With r2SCAN with HSE06 band edges, we obtain for Cl on O's site in celestine (SrSO4) [Pnma] (site 4c at 0.2 0.25 0.54, in the growth that favours it most) a defect formation enthalpy with the Fermi energy at midgap of 2.34 eV. With r2SCAN+D4, we obtain for La6AuTe5 [P-3m1] a ΔEf of -1.66 eV per atom. Calculations on LaYO2Te [I4mm] (at 600 K) with r2SCAN meta-GGA yield a lattice thermal conductivity of 2.6 W/(m K), a lattice thermal conductivity κ_pure of isotopically pure material of 2.6 W/(m K), a polycrystalline lattice thermal conductivity (100 nm grain size) of 2.2 W/(m K), a thermal diffusivity due to phonons of 1.3 mm²/s, a CV of 1.92 MJ/(m³ K) and a heat-capacity-weighted anharmonic phonon linewidth as a percentage of frequency of 4.4. Calculations on Sc2O2(SeO3) [P21/c] with r2SCAN meta-GGA yield a F_vib(50 K) of 69 meV per atom, a F_vib(100 K) of 68 meV per atom, a F_vib(200 K) of 60 meV per atom, a F_vib(298 K) of 44 meV per atom, a F_vib(600 K) of -39 meV per atom and a F_vib(1000 K) of -204 meV per atom.